TiNbRu2 [Fm-3m] was studied in r2SCAN, where its unit cell volume equals 242.2 Å³, its number of formula units Z equals 4 and its volume per atom equals 15.14 Å³. Within r²SCAN-L, orthorhombic GeS2 [#43] is found to have a unit-cell volume of 1908 Å³ and a number of atoms in the cell of 72. LaY2HfN4 (lanthanum yttrium hafnium nitride) [#10] was studied in r2SCAN, where its unit cell volume equals 117.1 Å³, its number of formula units Z equals 1 and its volume per atom equals 14.64 Å³. Within r2SCAN, wurtzite InN is found to have a cell volume (Z = 2) of 62.59 Å³ and a volume per atom of 15.65 Å³.